Tb3WB7 [Cmcm] was studied in r2SCAN+SOC (remark: The undoped crystal's own electrons and holes change the coefficient by 10 μV/K or more up to 10²¹ per cm³ at 300 K, up to 10²¹ at 600 K and up to 10²¹ at 900 K, and the second set's often at heavier doping and lower temperature too. Those values, of which some even have their sign reversed, hang on the overlap, and on giving electrons and holes the same relaxation time. r2SCAN can close a real gap. In the DFT code and without spin-orbit coupling, HSE06 gives these bands no gap), where its relaxation-time-normalized electrical conductivity of the undoped crystal at 300 K equals 39 ×10¹⁸ per Ω m s, its relaxation-time-normalized electrical conductivity of the undoped crystal at 600 K equals 50 ×10¹⁸ per Ω m s and its relaxation-time-normalized electrical conductivity of the undoped crystal at 900 K equals 60 ×10¹⁸ per Ω m s.
Ba₂GeP₂ [P2₁/c, No. 14] was studied in r2SCAN+SOC (remark: The undoped crystal's own electrons and holes change the coefficient by 10 μV/K or more up to 10¹⁸ per cm³ at 600 K and up to 10¹⁹ at 900 K, and the second set's often at heavier doping and lower temperature too. Those values, of which some even have their sign reversed, hang on the gap, and on giving electrons and holes the same relaxation time. r2SCAN usually makes a gap too narrow. HSE06 gives these bands a gap of 0.94 eV), where its relaxation-time-normalized electrical conductivity of the undoped crystal along its most conductive axis at 600 K equals 0.015 ×10¹⁸ per Ω m s, its relaxation-time-normalized electrical conductivity of the undoped crystal along its most conductive axis at 900 K equals 0.26 ×10¹⁸ per Ω m s, its relaxation-time-normalized conductivity at 600 K (undoped, second-highest principal value) equals 0.0083 ×10¹⁸ per Ω m s, its relaxation-time-normalized conductivity at 900 K (undoped, second-highest principal value) equals 0.14 ×10¹⁸ per Ω m s, its smallest eigenvalue of the σ/τ tensor at zero doping and 600 K equals 0.0065 ×10¹⁸ per Ω m s and its smallest eigenvalue of the σ/τ tensor at zero doping and 900 K equals 0.092 ×10¹⁸ per Ω m s.
the scandium aluminum selenide ScAlSe₃ [Ama2, No. 40] was studied in r2SCAN+SOC, where its relaxation-time-normalized electrical conductivity of the undoped crystal at 900 K equals 0.00015 ×10¹⁸ per Ω m s.
Within HSE06+SOC, tungsten sulfide selenide (WSeS) [P-3m1, No. 164] is found to have a relaxation-time-normalized electrical conductivity of the undoped crystal at 600 K of 0.00077 ×10¹⁸ per Ω m s and a relaxation-time-normalized electrical conductivity of the undoped crystal at 900 K of 0.026 ×10¹⁸ per Ω m s.
intermetallic Li₈Pb₃ [R-3m, No. 166] was studied in HSE06+SOC, where its relaxation-time-normalized electrical conductivity of the undoped crystal at 300 K equals 310 ×10¹⁸ per Ω m s, its relaxation-time-normalized electrical conductivity of the undoped crystal at 600 K equals 310 ×10¹⁸ per Ω m s and its relaxation-time-normalized electrical conductivity of the undoped crystal at 900 K equals 310 ×10¹⁸ per Ω m s.
Within r2SCAN+SOC, the strontium bismuth arsenide Sr₃BiAs [Pmmn, No. 59] (remark: The undoped crystal's own electrons and holes change the coefficient by 10 μV/K or more up to 10¹⁹ per cm³ at 900 K, and the second set's often at heavier doping and lower temperature too. Those values hang on the gap, and on giving electrons and holes the same relaxation time. r2SCAN usually makes a gap too narrow. HSE06 gives these bands a gap of 0.89 eV) is found to have an intrinsic a-axis conductivity normalised by the relaxation time τ at 600 K of 0.0018 ×10¹⁸ per Ω m s, an intrinsic a-axis conductivity normalised by the relaxation time τ at 900 K of 0.048 ×10¹⁸ per Ω m s, a b-axis electrical conductivity per relaxation time σ/τ of the undoped material at 600 K of 0.0016 ×10¹⁸ per Ω m s, a b-axis electrical conductivity per relaxation time σ/τ of the undoped material at 900 K of 0.039 ×10¹⁸ per Ω m s, an intrinsic c-axis conductivity normalised by the relaxation time τ at 600 K of 0.0011 ×10¹⁸ per Ω m s and an intrinsic c-axis conductivity normalised by the relaxation time τ at 900 K of 0.038 ×10¹⁸ per Ω m s.
Within r2SCAN+SOC, Au₃NbTe₂Se₂ [Cmm2, No. 35] (remark: The undoped crystal's own electrons and holes change the coefficient by 10 μV/K or more up to 10¹⁸ per cm³ at 900 K, and the second set's often at heavier doping and lower temperature too. Those values hang on the gap, and on giving electrons and holes the same relaxation time. r2SCAN usually makes a gap too narrow. HSE06 gives these bands a gap of 1.46 eV) is found to have a relaxation-time-normalized electrical conductivity of the undoped crystal at 600 K of 0.00018 ×10¹⁸ per Ω m s and a relaxation-time-normalized electrical conductivity of the undoped crystal at 900 K of 0.011 ×10¹⁸ per Ω m s.
Cd₂GeAs₄ [Pnma, No. 62] was studied in r2SCAN+SOC (remark: The undoped crystal's own electrons and holes change the coefficient by 10 μV/K or more up to 10¹⁸ per cm³ at 600 K and up to 10¹⁹ at 900 K, and the second set's often at heavier doping and lower temperature too. Those values, of which some even have their sign reversed, hang on the gap, and on giving electrons and holes the same relaxation time. r2SCAN usually makes a gap too narrow. HSE06 gives these bands a gap of 0.66 eV), where its intrinsic c-axis conductivity normalised by the relaxation time τ at 300 K equals 0.0012 ×10¹⁸ per Ω m s, its intrinsic c-axis conductivity normalised by the relaxation time τ at 600 K equals 0.13 ×10¹⁸ per Ω m s and its intrinsic c-axis conductivity normalised by the relaxation time τ at 900 K equals 0.76 ×10¹⁸ per Ω m s.
the calcium rhodium silicide CaRh₂Si₂ [I4/mmm, No. 139] was studied in r2SCAN+SOC (remark: The undoped crystal's own electrons and holes change the coefficient by 10 μV/K or more up to 10²¹ per cm³ at 300 K, up to 10²¹ at 600 K and up to 10²¹ at 900 K, and the second set's often at heavier doping and lower temperature too. Those values hang on the overlap, and on giving electrons and holes the same relaxation time. HSE06 gives these bands no gap), where its intrinsic a-axis conductivity normalised by the relaxation time τ at 300 K equals 350 ×10¹⁸ per Ω m s, its intrinsic a-axis conductivity normalised by the relaxation time τ at 600 K equals 350 ×10¹⁸ per Ω m s, its intrinsic a-axis conductivity normalised by the relaxation time τ at 900 K equals 350 ×10¹⁸ per Ω m s, its intrinsic c-axis conductivity normalised by the relaxation time τ at 300 K equals 590 ×10¹⁸ per Ω m s, its intrinsic c-axis conductivity normalised by the relaxation time τ at 600 K equals 590 ×10¹⁸ per Ω m s and its intrinsic c-axis conductivity normalised by the relaxation time τ at 900 K equals 590 ×10¹⁸ per Ω m s.